tetragonal Hf₂Zn₂In in P4/mbm, No. 127
functional: r2SCAN
mean Hf Bader volume: 16.6 Å3
mean Zn Bader volume: 18.0 Å3
mean In Bader volume: 23.3 Å3

TiPtCu2Zn in P21/m
functional: r2SCAN
mean Ti Bader volume: 9.6 Å3
mean Pt Bader volume: 20.2 Å3
mean Cu Bader volume: 12.9 Å3
mean Zn Bader volume: 12.2 Å3

orthorhombic BaMgGa₂ in Pnma, No. 62
functional: r2SCAN
mean Ba Bader volume: 29.6 Å3
mean Mg Bader volume: 10.3 Å3
mean Ga Bader volume: 34.5 Å3

tetragonal Tl₂BrCl in P4/mmm, No. 123
functional: r2SCAN+rVV10
mean Tl Bader volume: 32.6 Å3
mean Br Bader volume: 37.4 Å3
mean Cl Bader volume: 34.1 Å3

K2Rh2USe6 in C2/m
functional: r2SCAN+rVV10
mean K Bader volume: 22.1 Å3
mean Rh Bader volume: 15.6 Å3
mean U Bader volume: 20.3 Å3
mean Se Bader volume: 30.6 Å3

orthorhombic YAu₆In in Pmm2, No. 25
functional: r2SCAN
mean Y Bader volume: 13.5 Å3
mean Au Bader volume: 20.5 Å3
mean In Bader volume: 15.7 Å3

tetragonal ScPt₉In₂ in P4/mmm, No. 123
functional: r2SCAN
mean Sc Bader volume: 9.1 Å3
mean Pt Bader volume: 17.5 Å3
mean In Bader volume: 12.8 Å3

Li6VCl8 in Fm-3m
functional: r2SCAN+U
mean Li Bader volume: 3.6 Å3
mean V Bader volume: 11.1 Å3
mean Cl Bader volume: 29.6 Å3

orthorhombic Ag₂HgGeO₄ in Fmm2, No. 42
functional: r2SCAN
mean Ag Bader volume: 20.0 Å3
mean Hg Bader volume: 20.4 Å3
mean Ge Bader volume: 8.0 Å3
mean O Bader volume: 13.4 Å3

Ge3As2Te6 in R3m
functional: r2SCAN+rVV10
mean Ge Bader volume: 20.8 Å3
mean As Bader volume: 21.0 Å3
mean Te Bader volume: 33.1 Å3

K2PbCuCl6 in P21/c
functional: r2SCAN+U+rVV10
mean K Bader volume: 20.9 Å3
mean Pb Bader volume: 23.2 Å3
mean Cu Bader volume: 10.7 Å3
mean Cl Bader volume: 31.2 Å3

rhombohedral Pu₇O₁₂ in R-3, No. 148
functional: r2SCAN+U
mean Pu Bader volume: 17.6 Å3
mean O Bader volume: 13.8 Å3

triclinic C₁₃H₁₁ClN₂O₂ in P-1, No. 2
functional: r2SCAN+rVV10
mean C Bader volume: 10.3 Å3
mean H Bader volume: 5.7 Å3
mean O Bader volume: 16.9 Å3
mean N Bader volume: 10.3 Å3
mean Cl Bader volume: 35.9 Å3

tetragonal NiPtZnAl in P4mm, No. 99
functional: r2SCAN
mean Ni Bader volume: 15.2 Å3
mean Pt Bader volume: 20.5 Å3
mean Zn Bader volume: 11.1 Å3
mean Al Bader volume: 5.0 Å3

tetragonal SrMnFeAs₂ in I-4m2, No. 119
functional: r2SCAN
mean Sr Bader volume: 19.7 Å3
mean Mn Bader volume: 13.2 Å3
mean Fe Bader volume: 13.8 Å3
mean As Bader volume: 28.6 Å3

orthorhombic CaYCuTe₃ in Cmcm, No. 63
functional: r2SCAN+rVV10
mean Ca Bader volume: 15.2 Å3
mean Y Bader volume: 15.9 Å3
mean Cu Bader volume: 16.1 Å3
mean Te Bader volume: 40.4 Å3

monoclinic ZrSe₂S in P2₁/m, No. 11
functional: r2SCAN+rVV10
mean Zr Bader volume: 12.9 Å3
mean Se Bader volume: 27.1 Å3
mean S Bader volume: 24.9 Å3

monoclinic SrCaNi in P2₁/m, No. 11
functional: r2SCAN+rVV10
mean Sr Bader volume: 30.1 Å3
mean Ca Bader volume: 35.3 Å3
mean Ni Bader volume: 34.5 Å3

orthorhombic Y₅Al₂ in Ibam, No. 72
functional: r2SCAN
mean Y Bader volume: 22.5 Å3
mean Al Bader volume: 42.1 Å3

monoclinic Ba₆AuGa₂N in P2₁/c, No. 14
functional: r2SCAN
mean Ba Bader volume: 33.9 Å3
mean Au Bader volume: 41.5 Å3
mean Ga Bader volume: 57.8 Å3
mean N Bader volume: 20.6 Å3

rhombohedral BiAs₃ in R-3m, No. 166
functional: r2SCAN+rVV10
mean Bi Bader volume: 28.3 Å3
mean As Bader volume: 25.5 Å3

orthorhombic Tm₂OsB₆ in Pbam, No. 55
functional: r2SCAN
mean Tm Bader volume: 12.3 Å3
mean Os Bader volume: 15.8 Å3
mean B Bader volume: 8.8 Å3

K3TlPa2Te6 in C2/m
functional: r2SCAN+rVV10
mean K Bader volume: 22.9 Å3
mean Tl Bader volume: 32.6 Å3
mean Pa Bader volume: 24.1 Å3
mean Te Bader volume: 50.4 Å3

tetragonal LaSnSb₂ in P4/nmm, No. 129
functional: r2SCAN+rVV10
mean La Bader volume: 23.3 Å3
mean Sn Bader volume: 28.5 Å3
mean Sb Bader volume: 32.8 Å3